First-principles data

crystal; space group; functional; remark; result
AlAuZr; P63mc; HSE06; -; unit cell volume (6 atoms) 111.8 Å³
ZnAgSc2; P4/mmm; vdW-DF3-opt1; -; "unit cell volume 74.32 Å³; number of formula units Z 1"
GaMg2SbO6; R3; r²SCAN+rVV10; -; "unit cell volume (hexagonal axes) 308.7 Å³; number of formula units Z 3"
diamond-cubic Ge; Fd-3m; GFN1-xTB (tight binding); -; unit cell volume (8 atoms) 195.1 Å³
Au2Pd7; P-31m; LDA; -; "unit cell volume 132.1 Å³; number of formula units Z 1"
Mg2AsH; R-3m; LDA; -; unit cell volume (hexagonal axes, Z = 3) 180.0 Å³
AlBN2; R3m; PBE; -; "unit cell volume (hexagonal axes) 100.5 Å³; number of formula units Z 3"
SnLaTe3; P4/nmm; PBEsol; -; "unit cell volume 309.3 Å³; number of formula units Z 2"
V5F12; P312; r²SCAN+U; -; unit cell volume (17 atoms) 204.3 Å³
niningerite (MgS); -; revPBE; -; "unit cell volume 146.3 Å³; number of formula units Z 4; volume per atom 18.29 Å³"
CdLiBS3; Cc; r²SCAN+rVV10; -; "unit cell volume (24 atoms) 445.0 Å³; volume per atom 18.54 Å³"
CuFe2Zr3; P4/mmm; PBEsol; doubtful; unit cell volume (Z = 1) 94.84 Å³